Calculated properties

We ran r2SCAN + SOC on electrons as charge carriers in orthorhombic SnICl (Pnma, orthorhombic) and found that its (S²σ/τ)_max at T = 300 K is 10 ×10¹⁰ W/(m K² s), its (S²σ/τ)_max at T = 600 K is 27 ×10¹⁰ W/(m K² s) and its (S²σ/τ)_max at T = 900 K is 41 ×10¹⁰ W/(m K² s).

We ran r2SCAN + SOC on holes in Ge(PO4)F (Pnma) and found that its (S²σ/τ)_max at T = 300 K is 17 ×10¹⁰ W/(m K² s), its (S²σ/τ)_max at T = 600 K is 25 ×10¹⁰ W/(m K² s) and its (S²σ/τ)_max at T = 900 K is 26 ×10¹⁰ W/(m K² s).

When electrons as charge carriers in cubic perovskite barium zirconate is calculated with r2SCAN + SOC, the maximum power factor per unit relaxation time (PF/τ) for Seebeck magnitudes ≥ 100 μV/K at 300 K is 13 ×10¹⁰ W/(m K² s) and the maximum power factor per unit relaxation time (PF/τ) for Seebeck magnitudes ≥ 100 μV/K at 600 K is 42 ×10¹⁰ W/(m K² s).

We ran r2SCAN + SOC on valence-band holes in trigonal SrAg2Te2 (P-3m1, trigonal) and found that its (S²σ/τ)_max at T = 300 K is 5.4 ×10¹⁰ W/(m K² s), its (S²σ/τ)_max at T = 600 K is 16 ×10¹⁰ W/(m K² s) and its (S²σ/τ)_max at T = 900 K is 30 ×10¹⁰ W/(m K² s).